Calculated properties

Compound; Symmetry; Method; Result
Sr₅Ge₂P₆; Pbam; r2SCAN+rVV10; "nearest-neighbour Ge–P distance 2.32 Å; nearest-neighbour Sr–P distance 3.00 Å"
Sr2PtAuIn4; Amm2; DFT-r2SCAN; "nearest-neighbour Pt–In distance 2.79 Å; nearest-neighbour Au–In distance 2.84 Å; nearest-neighbour Sr–Pt distance 3.15 Å; nearest-neighbour Sr–Au distance 3.19 Å"
Ca₆Pd₃Pt; P2₁/m; DFT-r2SCAN; "shortest Pd–Pd distance 2.83 Å; nearest-neighbour Ca–Pd distance 2.84 Å; nearest-neighbour Pd–Pt distance 2.84 Å"
Ti₂Ni₂Sn; P4₂/mnm; DFT-r2SCAN; "shortest Ni–Ni distance 2.45 Å; nearest-neighbour Ti–Ni distance 2.51 Å; nearest-neighbour Ni–Sn distance 2.68 Å"
PbTm₂S₄; Pnma; DFT-r2SCAN; "nearest-neighbour Tm–S distance 2.65 Å; nearest-neighbour Pb–S distance 3.01 Å"
Hf2Pt3; Cmcm; DFT-r2SCAN; nearest-neighbour Hf–Pt distance 2.73 Å
SrRh₆As₄; P-6m2; DFT-r2SCAN; "nearest-neighbour Rh–As distance 2.47 Å; nearest-neighbour Sr–As distance 3.07 Å"
RbPdInF₆; C2; DFT-r2SCAN; "nearest-neighbour Pd–F distance 1.98 Å; nearest-neighbour In–F distance 2.00 Å; nearest-neighbour Rb–F distance 2.80 Å"
MgNiPt₆; P4/mmm; DFT-r2SCAN; "nearest-neighbour Ni–Pt distance 2.72 Å; shortest Pt–Pt distance 2.72 Å; nearest-neighbour Mg–Pt distance 2.75 Å"
Ca₃IrSi₃; Cmcm; DFT-r2SCAN; "nearest-neighbour Ir–Si distance 2.47 Å; shortest Si–Si distance 2.52 Å; nearest-neighbour Ca–Si distance 2.99 Å"
CeP₅; P2₁/m; DFT-r2SCAN; "shortest P–P distance 2.17 Å; nearest-neighbour Ce–P distance 3.01 Å"
MgV₂O₆; Amm2; DFT-r2SCAN; "nearest-neighbour V–O distance 1.57 Å; nearest-neighbour Mg–O distance 1.97 Å"
Cs₂CeCu₂Se₄; C2/m; r2SCAN+rVV10; "nearest-neighbour Cu–Se distance 2.43 Å; nearest-neighbour Ce–Se distance 2.85 Å; nearest-neighbour Cs–Se distance 3.53 Å"
Ce₄CI₂BrCl₂; C2/m; r2SCAN+U; "nearest-neighbour Ce–C distance 2.55 Å; nearest-neighbour Ce–Cl distance 2.86 Å; nearest-neighbour Ce–Br distance 3.18 Å; nearest-neighbour Ce–I distance 3.26 Å"
CrNi₅; P-62m; DFT-r2SCAN; "shortest Ni–Ni distance 2.45 Å; nearest-neighbour Cr–Ni distance 2.49 Å"
MgCdS2; P-4m2; DFT-r2SCAN; "nearest-neighbour Mg–S distance 2.45 Å; nearest-neighbour Cd–S distance 2.54 Å"